We ran r²SCAN on monoclinic F5InZr (C2/c, #15) and found that its unit cell volume is 515.8 Å³, its number of atoms in the cell is 28 and its volume per atom is 18.42 Å³. We ran PET-OMAD-S (machine-learned potential) on hexagonal tin (P63/mmc, #194) and found that its volume of the conventional unit cell is 278.3 Å³ and its number of atoms in the cell is 8. We ran PET-OMat-S (machine-learned potential) on monoclinic Al5Cu2Ni2Rh (Cm, #8) and found that its unit cell volume (Z = 2) is 276.5 Å³. We ran r²SCAN+U on InVO4 (Cmcm) and found that its unit cell volume is 325.4 Å³ and its number of formula units Z is 4. We ran PET-MAD-S 1.6 (machine-learned potential) on Mg2SnPCl3 (P4/mmm) and found that its cell volume (7 atoms) is 159.5 Å³ and its volume per atom is 22.79 Å³. We ran r²SCAN on Ba9Sc2Hf6O23F2 (I4/mmm) and found that its volume of the unit cell is 1273 Å³, its number of formula units Z is 2 and its volume per atom is 15.15 Å³. We ran MS1 on CGaMo2 MAX phase and found that its volume of the unit cell is 105.4 Å³ and its number of atoms in the cell is 8. When tetragonal MoSnTi2 (P42/mmc, #131) is calculated with PBEsol, the volume of the unit cell (Z = 2) is 134.1 Å³. When Mg2SnSe3 (Immm) is calculated with PBEsol, the conventional cell volume (12 atoms) is 271.5 Å³. We ran rev-vdW-DF2 on trigonal SSe3Sn3Te2 (P3m1, #156) and found that its unit cell volume is 247.2 Å³ and its number of atoms in the cell is 9. We ran r²SCAN on hexagonal N11Si9 (P6/m, #175) and found that its cell volume V is 976.0 Å³ and its number of atoms in the cell is 80. We ran r²SCAN+rVV10 on trigonal ordered ZrSe1.6Te0.4 (P3m1, #156) and found that its unit cell volume is 401.3 Å³ and its number of atoms in the cell is 15. We ran PET-OMAD-S (machine-learned potential) on orthorhombic Ag2Se3Sn (Cmc21, #36) and found that its unit cell volume is 646.3 Å³, its number of atoms in the cell is 24 and its volume per atom is 26.93 Å³. When rhombohedral Al2Ga3N5 (R3m, #160) is calculated with PBEsol, the cell volume V (hexagonal axes) is 330.5 Å³ and the number of formula units Z is 3. We ran r²SCAN on cubic lead zirconium oxide and found that its cell volume is 72.07 Å³, its number of formula units Z is 1 and its volume per atom is 14.41 Å³. When cubic MgNSn3 (Pm-3m, #221) is calculated with PBEsol, the volume of the conventional unit cell is 107.3 Å³ and the number of formula units Z is 1. When cubic AuSbSn (F-43m, #216) is calculated with HSE06, the unit cell volume (Z = 4) is 313.0 Å³. When tetragonal AsNbSn (P4/nmm, #129) is calculated with r²SCAN, the unit cell volume (Z = 2) is 119.7 Å³. We ran MACE-MPA-0 (machine-learned potential) on Sr4Ni3PdIn4 (Pm) and found that its cell volume V is 292.3 Å³, its number of atoms in the cell is 12 and its volume per atom is 24.35 Å³. We ran r²SCAN on triclinic Ba8GeP8Sn3 (P1, #1) and found that its cell volume is 631.1 Å³, its number of atoms in the cell is 20 and its volume per atom is 31.56 Å³. We ran r²SCAN on rhombohedral ordered Si1.5Ge1.5N4 (R-3m, #166) and found that its unit cell volume (hexagonal axes) is 379.4 Å³ and its number of atoms in the cell is 42. When rock-salt lanthanum bismuthide is calculated with r²SCAN+rVV10, the unit cell volume (8 atoms) is 290.9 Å³. We ran r²SCAN+U on tetragonal Ba2F7Mn (I4cm, #108) and found that its volume of the unit cell (Z = 4) is 624.4 Å³ and its volume per atom is 15.61 Å³. We ran PBEsol on hexagonal CoRh (P-6m2, #187) and found that its cell volume V is 24.54 Å³ and its number of atoms in the cell is 2. We ran r²SCAN on Sr2AlNbO6 (Fm-3m) and found that its unit cell volume is 472.4 Å³, its number of formula units Z is 4 and its volume per atom is 11.81 Å³. When TiP-type ZrAs (P63/mmc) is calculated with MACE-MPA-0 (machine-learned potential), the volume of the unit cell is 164.2 Å³ and the number of atoms in the cell is 8. When monoclinic BaInZn (C2/m, #12) is calculated with PBEsol, the unit-cell volume is 332.3 Å³ and the number of formula units Z is 4. We ran r²SCAN on hexagonal Co6LaSn6 (P6/mmm, #191) and found that its volume of the conventional unit cell is 225.8 Å³, its number of formula units Z is 1 and its volume per atom is 17.37 Å³. When ScTi3Ni12 (P-6m2) is calculated with r²SCAN, the cell volume is 185.6 Å³, the number of atoms in the cell is 16 and the volume per atom is 11.60 Å³. We ran PBEsol on hexagonal InS4SnTa2 (P-6m2, #187) and found that its unit cell volume (Z = 2) is 326.3 Å³. When Cs4BeP2 (R-3m) is calculated with PBEsol, the unit-cell volume (hexagonal axes, Z = 3) is 810.2 Å³ and the volume per atom is 38.58 Å³. We ran r²SCAN on tetragonal Al2NP (P-4m2, #115) and found that its volume of the conventional unit cell is 59.20 Å³ and its number of formula units Z is 1.